First-principles data

When orthorhombic Be4SSe3 (Amm2) is calculated with TM, the energy of mixing from BeS and BeSe in the P42/mnm structure is 10.13 meV/atom.